Crystal	Symmetry	Method	Remark	Energy relative to the P312 order [meV/atom]
CrRuTlO6	No. 162	TM	doubtful: it includes the strain energy of another functional's geometry	6.692